Simulation summary

Within HSE06, fluorine at the oxygen position (F_O) in Sr7Hf(BO3)6 in R-3, no. 148 (18f site at (0.01, 0.74, 0.8)) (remark: further charges may be stable) is found to have a transition level (+1/-1) above Ev of 4.76 eV and a transition level (+1/-1) below Ec of 1.37 eV.
Experiment gives BN (zinc blende, F-43m) a defect level above the valence band of 0.3 eV (for Be, acceptor, activation energy, electrical measurements). Beryllium at the boron position (Be_B) in h-boron nitride was studied in PBE0, where its acceptor level (0/-1) above Ev equals 1.04 eV.